DFT results

compound & symmetry & method & result \\
\hline
anti-Ruddlesden-Popper Ba$_4$Sb$_2$O & - & HSE & unit cell volume 508.3 Å³; number of atoms in the cell 14 \\
TiNbVW & F-43m & vdW-DF3-opt2 & cell volume 251.2 Å³; number of atoms in the cell 16 \\